- In2Se2Te (I4_1md, No. 109), substitutional Co impurity at the In site: r²SCAN+rVV10 with HSE06 band edges emission width at 300 K (electron capture at charge 0) 0.23 eV
- GaAl2As3 (P3m1), +3.6% biaxial strain in the (0001) plane: PET-OMat-S+D3(BJ) (machine-learned potential) energy relative to the unstrained cell 27.82 meV/atom, mean in-plane stress, positive in tension 5.132 GPa
- KY4Th3As6Te2 (P63/mmc): r2SCAN computed band gap 0.0 eV
- GaIr2 (P2/m, No. 10): HSE06 density of states within about 0.4 eV of the Fermi level 0.352 states/eV per atom
- CuNiPd2 (P4/mmm, No. 123), double counting: fixed, bands: pbesol, kelvin: 600: PBEsol+DMFT at 600 K with a fixed double counting magnetic ions' share of the states at the poorer edge of the gap by DMFT, taken as 0 if there is no gap or a wide band sets it 0.00 %
- SbY5Zn2 (I4/mcm, No. 140): r2SCAN interband ε2 (3 eV) 7.5, interband ε2 (5 eV) 6.8
- FeAsSe (P21/c): r2SCAN mean Bader charge (Fe) 0.43 e, mean Bader charge (As) -0.03 e, mean Bader charge (Se) -0.40 e
- Sr5AgIn4 (P4/mmm): r2SCAN electrons per atom (filled shells, Ag 4d) 9.9, band centre from the Fermi level (filled shells, Ag 4d) -4.72 eV, electrons per atom (filled shells, In 5s) 1.6, band centre from the Fermi level (filled shells, In 5s) -5.16 eV, electrons per atom (filled shells, In 5p) 2.7, band centre from the Fermi level (filled shells, In 5p) -1.21 eV
- SrV2SbO8 (C2/m): r²SCAN+U mean Bader basin volume (Sr) 18.1 Å³, mean Bader basin volume (V) 7.8 Å³, mean Bader basin volume (Sb) 10.2 Å³, mean Bader basin volume (O) 16.8 Å³
- ordered MgTe0.25Se0.5S0.25 (P-4m2, No. 115), substitutional N impurity at the Se site: r²SCAN+rVV10, against HSE06's band edges defect's acceptor level, above the valence-band top 0.72 eV, defect's deepest level, from the nearer band edge 0.72 eV
- cadmium selenide (100) (F-43m)/potassium zinc fluoride (100) (Pm-3m) junction: r²SCAN+rVV10 with HSE06 band edges valence offset (film less substrate) 2.90 eV, conduction offset (film less substrate) -2.09 eV
- AuRhV2 (P4/mmm, No. 123): r2SCAN states at the Fermi level per eV per atom of its element (V 3d) 1.15, states at the Fermi level per eV per atom of its element (Rh 4d) 0.55, states at the Fermi level per eV per atom of its element (Au 5d) 0.18
- Ca2N2Zn (I4/mmm, No. 139), (0 0 1) face, Ca termination above N, from the bulk band edges: HSE06 surface electron affinity 0.8 eV
- monolayer ZrSe3 on VS2: r²SCAN+rVV10 unrelaxed work of separation 0.315 J/m², spacing 3.30 Å, work function of the contact 5.67 eV, change of vacuum level on adding the sheet -0.171 eV
- P-6m2 GaSe(0001) on P63mc ZnS(0001)A [4H polytype]: r²SCAN+rVV10 work of separation 0.187 J/m², shortest distance across 3.38 Å, interface dipole -0.00563 eV
- Ag2BiBr6Rb (R3, No. 146): r²SCAN shifted to the HSE06 gap+SOC computed onset above band gap 0.04 eV, onset of direct absorption at 10 per μm 3.17 eV, direct absorption at 589 nm 0.00 per μm, efficiency of an ideal solar cell 0.5 μm thick by direct absorption 12.3 %